According to Boltzmann equation in r2SCAN+rVV10, Al₂CuAgTe₄ (space group I-4) has a ratio of the best direction's lattice thermal conductivity to the worst's at 300 K by the Boltzmann equation in r2SCAN of 1.23, a lattice thermal conductivity in its worst direction at 300 K by the Boltzmann equation in r2SCAN of 3.40 W/(m K), a mean width of the phonons, as a share of their frequency, in r2SCAN with dispersion forces at 300 K of 1.6 % and a mean lattice thermal conductivity at 300 K by the Boltzmann equation in r2SCAN of 3.92 W/(m K).
At the DFT-r2SCAN level, PdBiSbO₆ (space group P312) shows a bulk modulus of 151 GPa.
At the DFT-r2SCAN level, ZnAgLi₂F₆ (space group P1) shows a hole mass (at 4° from [01−1]) of 4.7 m_e, a hole mass (at 27° from the normal to the bc plane) of 7.7 m_e and a hole mass (at 19° from [1−1−1]) of 11 m_e.
At the DFT-r2SCAN level, BiCo₅La₁₂ (space group Immm) shows a magnetisation of 0.006 T and a spin polarisation at Fermi level of 3 %.
According to DFT-r2SCAN, AgZrSc₂ (space group P4/mmm) has a quadrupole coupling size (Zr) of 4.77 MHz, a highest NQR line (Zr) of 1.43 MHz, a field gradient Vzz (Ag) of -4.82 ×10²¹ V/m² and a field gradient's asymmetry (Ag) of 0.00.
At the phonons alone in r2SCAN, at 300 K level, Pt₄La₃ (space group R-3) shows a mean free path of electrons at 300 K in r2SCAN of 4.3 nm.
At the r2SCAN+rVV10 level, ZrPt₄STe₉ (space group Cm) shows a volume of 25.8 Å³ per atom.
According to r2SCAN with HSE06 band edges, a Zr-for-Sm substitution in double perovskite SmSr₂SbO₆ (in the growth that favours it most) has a formation energy with Fermi level at valence band top (charge +1) of -2.94 eV and a formation energy with Fermi level at valence band top (charge -1) of 6.23 eV.